Simulation summary

compound; symmetry; functional; mean force constant of Sb by r2SCAN [N/m]
cubic Y3Cu3Sb4; I-43d; r2SCAN, harmonic; 121